Calculated properties

r2SCAN predicts that lanthanum trialuminide in P6₃/mmc, hexagonal has an interband ε2 at 3 eV of 18 and an interband ε2 at 5 eV of 6.8. r2SCAN gives TaV2C2 in R-3m an interband ε2 at 0.5 eV of 63, an interband ε2 at 0.75 eV of 31, an interband ε2 at 1 eV of 26, an interband ε2 at 1.25 eV of 30, an interband ε2 at 1.5 eV of 27 and an interband ε2 at 2 eV of 22. r2SCAN gives Sr₂Au₆In in P3̄m1, trigonal an interband ε2 at 0.5 eV of 60, an interband ε2 at 0.75 eV of 51, an interband ε2 at 1 eV of 38, an interband ε2 at 1.25 eV of 30, an interband ε2 at 1.5 eV of 22 and an interband ε2 at 2 eV of 15. r2SCAN gives Pd4AgAu in Cmmm an interband ε2 at 0.5 eV of 71, an interband ε2 at 0.75 eV of 52, an interband ε2 at 1 eV of 39, an interband ε2 at 1.25 eV of 28, an interband ε2 at 1.5 eV of 24 and an interband ε2 at 2 eV of 16. r2SCAN predicts that Ca2Mg3Au2 in C2/m has an interband ε2 at 3 eV of 4.1 and an interband ε2 at 5 eV of 3.9. r2SCAN gives TbAuSn in P6₃mc, hexagonal an interband ε2 at 3 eV of 14 and an interband ε2 at 5 eV of 8.5. r2SCAN predicts that Y₃Ga₃AlGe₂ in P6̄2m, hexagonal has an interband ε2 at 0.5 eV of 70, an interband ε2 at 0.75 eV of 44, an interband ε2 at 1 eV of 45, an interband ε2 at 1.25 eV of 45, an interband ε2 at 1.5 eV of 40 and an interband ε2 at 2 eV of 25. r2SCAN predicts that LaAgAl₄ in C2/m, monoclinic has an interband ε2 at 3 eV of 16 and an interband ε2 at 5 eV of 5.7. r2SCAN gives dhcp gold an interband ε2 at 3 eV of 7.0 and an interband ε2 at 5 eV of 4.4. r2SCAN gives SrCu₃Ag₂ in P6/mmm, hexagonal an interband ε2 at 0.5 eV of 65, an interband ε2 at 0.75 eV of 39, an interband ε2 at 1 eV of 25, an interband ε2 at 1.25 eV of 18, an interband ε2 at 1.5 eV of 13 and an interband ε2 at 2 eV of 6.3. r2SCAN gives Pd₅Au₂Ga in I4/mmm, tetragonal an interband ε2 at 0.5 eV of 59, an interband ε2 at 0.75 eV of 87, an interband ε2 at 1 eV of 71, an interband ε2 at 1.25 eV of 40, an interband ε2 at 1.5 eV of 31 and an interband ε2 at 2 eV of 19. r2SCAN predicts that ScPtAl₄ in Cmcm, orthorhombic has an interband ε2 at 0.5 eV of 57, an interband ε2 at 0.75 eV of 41, an interband ε2 at 1 eV of 34, an interband ε2 at 1.25 eV of 34, an interband ε2 at 1.5 eV of 34 and an interband ε2 at 2 eV of 26. r2SCAN predicts that Mg3Cu4Al2 in C2/m has an interband ε2 at 3 eV of 12 and an interband ε2 at 5 eV of 4.1. r2SCAN gives Zr₂MoIn in P4/mmm, tetragonal an interband ε2 at 0.5 eV of 33, an interband ε2 at 0.75 eV of 32, an interband ε2 at 1 eV of 26, an interband ε2 at 1.25 eV of 21, an interband ε2 at 1.5 eV of 22 and an interband ε2 at 2 eV of 22. r2SCAN gives Ag4SbS5 in I4/m an interband ε2 at 0.5 eV of 51, an interband ε2 at 0.75 eV of 53, an interband ε2 at 1 eV of 20, an interband ε2 at 1.25 eV of 6.5, an interband ε2 at 1.5 eV of 5.7 and an interband ε2 at 2 eV of 5.5. r2SCAN gives ordered ScTe₀.₅Se₀.₅ in P6̄m2, hexagonal an interband ε2 at 3 eV of 4.4 and an interband ε2 at 5 eV of 7.4.